DFT results

| Crystal | Symmetry | Method | Spectral width of the indefinite-permittivity range [eV] | Average imaginary part of the interband relative permittivity (800–2500 nm) |
|---|---|---|---|---|
| Mg5Pd6Sb | Cmmm | r²SCAN | 0.00 | 32 |
| Ti2Ni2CuAl5 | P4/mbm | r²SCAN | 0.00 | 46 |
| Mg3Ni2AuIn3 | P-62m | r²SCAN | 0.00 | 55 |
| YPd4Ga2Al | R-3m | r²SCAN | 0.00 | 32 |
| Cu2 La3 P4 Zn2 | P-3m1, #164 | r²SCAN | 0.08 | 5.8 |
| Bi1 Mg1 Zr6 | Amm2, #38 | r²SCAN | 0.00 | 52 |
| Ag15 Y2 Zn2 | R-3m, #166 | r²SCAN | 0.00 | 44 |
| La2MgIn3 | Fmmm | r²SCAN | 0.00 | 27 |
| Bi1 C2 O6 Sr1 | C2/c, #15 | r²SCAN | 2.28 | 0.05 |
| Mg14ZrNi | P-6m2 | r²SCAN | 0.00 | 69 |
| Sc2Ni9Al | P4/mmm | r²SCAN | 0.00 | 38 |
| Mg2 Si1 Sr1 Zn1 | I4mm, #107 | r²SCAN | 0.00 | 10 |
| Hg1 Mg6 Pb2 | P-62m, #189 | r²SCAN | 0.45 | 25 |
| Ba1 In6 Pt1 | P4/mmm, #123 | r²SCAN | 0.00 | 33 |
| Mg6IrAg2 | P-3m1 | r²SCAN | 0.00 | 38 |
| Ca8 Cu2 Mg1 | C2/m, #12 | r²SCAN | 0.00 | 37 |